r2SCAN meta-GGA run on Ag2Cu(NO3)4 (P-1) finished: hull distance = 0.0 meV/atom, cohesive energy per atom = 3.65 eV/atom, crystallographic density Dx = 3.67 g/cm³
DFT-LDA run on MgAu2F12 (P-4m2, #115), at 0.5 GPa finished: calculated energy gap = 0.91 eV
vdW-DF run on RbScSe2 (R-3m) (remark: without LO-TO splitting) finished: highest-frequency Γ mode without LO–TO splitting = 257 1/cm
r2SCAN-L run on ScZrTi2P2 (I4mm, #107) finished: cell volume per atom = 16.5 Å3/atom
r2SCAN+rVV10 run on tetragonal TaNi2(112) covered by monoclinic Nb2Se3(10-1) finished: work of separation = 1.71 J m-2, shortest nearest-neighbour distance across the interface = 2.22 angstrom, work function difference (Nb2Se3 minus TaNi2) = 0.97 eV
r2SCAN meta-GGA run on MnFeP2 (Pmc21, #26), (0 1 1) facet, slab: large finished: r2SCAN-calculated oxygen adsorption energy ΔE_O = -0.212 eV
r2SCAN meta-GGA run on delafossite AgGaO2 (R-3m, #166), (01-15) facet, terminated by a half layer of Ag over O finished: isotropic part of the surface stress tensor (positive for tension) = 1.1 N/m
r2SCAN meta-GGA run on CaAg2Ge2 (I4/mmm, #139), dilute P impurity (remark: it replaces Ge; with a chemical potential of -0.09 eV for the replaced atom) finished: solution enthalpy referenced to the pure solute element = -0.60 eV
r2SCAN meta-GGA run on SrIrIn2 (Cmcm, #63), (0 0 1) facet, 12.1 Å film finished: calculated energy gap = 0.00 eV
r2SCAN+U run on Li2CoCrO4 (P2/m, #10) finished: hull distance = 11 meV/atom, crystallographic density Dx = 4.69 g/cm³
r2SCAN meta-GGA run on ordered BaS0.75Se0.25 (Pm-3m, #221), on the lattice of Sr4S3Se finished: average nearest-neighbor distance = 3.052 angstrom, avg. NN distance at the Ba site (6 neighbors) = 3.052 angstrom
r2SCAN+rVV10 run on tetragonal MnF2(101) covered by tetragonal HfSiO4(110) finished: work of separation = 1.24 J m-2, shortest nearest-neighbour distance across the interface = 1.97 angstrom, dipole-induced potential shift at the interface = 1.67 eV
r2SCAN+rVV10 run on ZrTe2 (R-3m, #166) finished: first-neighbor distance r(Zr–Te) = 2.91 angstrom
r2SCAN meta-GGA run on V2MnNiIr2Al2 (P-4m2, #115) finished: number of electrons in occupied 3d states per V atom = 3.8, V 3d-band center vs. EF (occupied states) = -2.65 eV, number of electrons in occupied 3d states per Mn atom = 5.8, Mn 3d-band center vs. EF (occupied states) = -2.63 eV, number of electrons in occupied 3d states per Ni atom = 8.8, Ni 3d-band center vs. EF (occupied states) = -2.61 eV
a dielectric-dependent hybrid + SOC run on β-Al0.75In0.5Ga0.75O3/β-(AlxGa1−x)2O3 (x = 0.125) heterojunction, (001) orientation, at the in-plane lattice constant of β-Al0.75In0.5Ga0.75O3 finished: conduction band offset Ec(β-Al0.25Ga1.75O3) − Ec(β-Al0.75In0.5Ga0.75O3) = 0.020 eV, calculated bandgap of β-Al0.75In0.5Ga0.75O3 = 4.942 eV, calculated bandgap of β-Al0.25Ga1.75O3 = 4.954 eV
r2SCAN meta-GGA run on Mg3WN4 (Pmn21, #31) finished: cell volume per atom = 12.8 Å3/atom
r2SCAN+rVV10 run on pyrochlore Gd2Hf2O7 finished: modulus of rigidity = 103 GPa, E = 260 GPa
r2SCAN with HSE06 band edges run on anatase (TiO2), interstitial ruthenium atom, in the growth that favours it most (remark: further charges may be stable) finished: defect formation energy of the +3 charge state for EF at the valence band edge = -5.70 eV, defect formation energy of the +1 charge state for EF at the valence band edge = 0.22 eV, defect formation energy of the 0 charge state for EF at the valence band edge = 3.33 eV
r2SCAN+U+rVV10 run on ordered Cs0.5K0.5FeI4 (C2/m, #12) finished: formation energy from the elements = -0.74 eV/atom
r2SCAN meta-GGA run on Y2Zr3Ge4 (P21/c, #14) finished: D(EF) = 0.61 per eV per atom
r2SCAN+rVV10 run on rhombohedral ZnPtF6(01-12) covered by hexagonal TaSi2(0001) (remark: this method failed a lab check: work of separation) finished: work of separation = 2.22 J m-2
r2SCAN+D4 run on AgSbSe2 (Pnma, #62) finished: cell volume per atom = 26.6 Å3/atom
r2SCAN+rVV10 run on TaS3 (P21/m, #11) finished: formation energy from the elements = -0.92 eV/atom
r2SCAN meta-GGA run on PtGeS (P213, #198) finished: electron band mass = 1.80 m0